Within MACE-MPA-0 (machine-learned potential), monoclinic hafnium titanate (HfTiO4) [Pc] is found to have a unit-cell volume (12 atoms) of 132.8 Å³.
cubic CdNaAs [F-43m] was studied in hybrid DFT (HSE06), where its cell volume (Z = 4) equals 282.2 Å³ and its volume per atom equals 23.52 Å³.
tetragonal Ga4InN5 [I-4m2] was studied in PBE+D3, where its conventional cell volume (20 atoms) equals 249.9 Å³.
Within DFT (r2SCAN), trigonal MgSrSi2F12 [P-3] is found to have a conventional cell volume (16 atoms) of 193.0 Å³.
D019 lanthanum trialuminide was studied in DFT (PBEsol), where its conventional cell volume (Z = 2) equals 173.3 Å³.
Within DFT (PBEsol), rhombohedral In2YNaBr6 [R3] is found to have a unit-cell volume (hexagonal axes) of 1006 Å³, a number of formula units Z of 3 and a volume per atom of 33.53 Å³.
Li5BiF8 [C2/m] was studied in DFT (r2SCAN), where its conventional cell volume equals 315.4 Å³ and its number of atoms in the cell equals 28.
TaAg3 [I4/mmm] was studied in MACE-MPA-0 (machine-learned potential), where its unit cell volume equals 140.9 Å³, its number of atoms in the cell equals 8 and its volume per atom equals 17.61 Å³.
rhombohedral B2CSe [R3m] was studied in rev-vdW-DF2, where its unit cell volume (hexagonal axes, Z = 3) equals 134.8 Å³.
trigonal IrRbS2 [P-3m1] was studied in AM05, where its cell volume equals 84.67 Å³ and its number of atoms in the cell equals 4.
chalcopyrite AISe was studied in DFT (PBEsol), where its conventional cell volume equals 435.7 Å³ and its number of formula units Z equals 4.
tetragonal chromium disilicide (CrSi2) [I4/mmm] was studied in DFT (r2SCAN), where its cell volume equals 69.66 Å³, its number of atoms in the cell equals 6 and its volume per atom equals 11.61 Å³.